First-principles data

## Na4Ag2SbBi (Amm2, orthorhombic)
SevenNet-l3i5 (machine-learned potential) results
conventional cell volume (16 atoms): 441.0 Å³

## zinc-blende hafnium mononitride
vdW-DF-cx results
cell volume V (8 atoms): 115.8 Å³

## LaZnGa2Al4 (P4/mmm, tetragonal)
HSE06 results
volume of the conventional unit cell (8 atoms): 156.0 Å³

## ordered Cs0.5Na0.5InTe2 (I422, tetragonal)
r2SCAN+rVV10 results
unit cell volume: 568.8 Å³
number of atoms in the cell: 16
volume per atom: 35.55 Å³

## YLuTa2O8 (P2, monoclinic)
r²SCAN results
unit cell volume (12 atoms): 145.6 Å³

## MgCu2Zn (Fm-3m, cubic)
LDA results
unit cell volume: 205.0 Å³
number of formula units Z: 4

## ruthenarsenite (ruthenium arsenide)
PET-OMat-S (machine-learned potential) results
volume of the conventional unit cell (8 atoms): 123.7 Å³
volume per atom: 15.46 Å³

## Au3Zn (P4/mmm, tetragonal)
r2SCAN+SOC results
unit cell volume: 65.69 Å³
number of formula units Z: 1

## Zr2Bi2P (P-3m1, trigonal)
PBE results
conventional cell volume (Z = 1): 131.1 Å³

## ordered Al0.5Ga0.5P0.5As0.5 (P-4m2, tetragonal)
PET-OMat-S (machine-learned potential) results
conventional cell volume: 177.6 Å³
number of atoms in the cell: 8
volume per atom: 22.20 Å³

## Cs2RbHf3Ge3SbO16 (Cmc21)
r2SCANh results
volume of the unit cell (Z = 4): 2175 Å³

## ordered Hf0.5Ti0.5As0.5P0.5 (P6_3mc, hexagonal)
PBEsol results
cell volume V (8 atoms): 136.2 Å³

## Na5Al2P (P-6m2, hexagonal)
LAK results
unit cell volume (Z = 1): 182.6 Å³

## PbSn2 (P2, monoclinic)
PBEsol results
unit-cell volume: 340.3 Å³
number of formula units Z: 4

## Li4NH (lithium nitride hydride) (I4_1/a, tetragonal)
PBEsol results
unit cell volume: 227.1 Å³
number of atoms in the cell: 24

## NbIrTe5 (Cmcm)
r2SCAN+rVV10 results
unit cell volume: 765.0 Å³
number of formula units Z: 4
volume per atom: 27.32 Å³

## Au6SiBi2 (Fm-3m, cubic)
r²SCAN results
cell volume: 740.2 Å³
number of atoms in the cell: 36
volume per atom: 20.56 Å³

## Pt (Im-3m)
optB88-vdW results
unit-cell volume: 31.91 Å³
number of atoms in the cell: 2
volume per atom: 15.95 Å³

## TaW2MoSe8 (P-6m2)
PBE+D3(BJ) results
volume of the unit cell: 241.6 Å³
number of formula units Z: 1

## B2 MgAg (Pm-3m, cubic)
rev-vdW-DF2 results
unit cell volume: 36.20 Å³
number of atoms in the cell: 2

## CsRbSe3 (Cmc2_1, orthorhombic)
r2SCAN+rVV10 results
volume of the conventional unit cell: 699.2 Å³
number of atoms in the cell: 20
volume per atom: 34.96 Å³

## Cs2OsO2F4 (C2/m, monoclinic)
SevenNet-0 (machine-learned potential) results
volume of the unit cell: 357.4 Å³
number of formula units Z: 2

## HfNbO4 (C2/m, monoclinic)
PBEsol results
unit-cell volume: 328.2 Å³
number of atoms in the cell: 24
volume per atom: 13.67 Å³

## Zr3Sn2S5Se5 (P3m1, trigonal)
r2SCAN+rVV10 results
volume of the conventional unit cell: 365.7 Å³
number of formula units Z: 1

## CaY14HfON15 (Imm2, orthorhombic)
r2SCAN+rVV10 results
unit cell volume: 913.9 Å³
number of formula units Z: 2
volume per atom: 14.28 Å³

## BiNbO4 (Cmc21)
r²SCAN results
cell volume: 333.8 Å³
number of atoms in the cell: 24

## FrNa2AsTe4 (I-42m, tetragonal)
PBEsol results
unit cell volume: 620.9 Å³
number of formula units Z: 2
volume per atom: 38.81 Å³

## HfTe2 (P-3m1)
LDA results
volume of the conventional unit cell (3 atoms): 82.40 Å³

## beta-uranyl oxide
rVV10 results
unit cell volume (Z = 10): 630.4 Å³
volume per atom: 15.76 Å³

## Pd2FeAu (P4/mmm)
PBEsol results
unit-cell volume: 57.99 Å³
number of atoms in the cell: 4

## AgAuNiBi (P3m1, trigonal)
PET-OMat-S (machine-learned potential) results
unit-cell volume (Z = 1): 79.70 Å³

## AlNO4 (P6_3mc, hexagonal)
SevenNet-l3i5 (machine-learned potential) results
unit-cell volume (12 atoms): 183.9 Å³